Au15AgSn4 in P4/mmm; hybrid DFT (HSE06); unit cell volume 374.1 Å³; number of atoms in the cell 20
Au3Ag2In in P-6m2, no. 187; AM05; unit cell volume (6 atoms) 106.2 Å³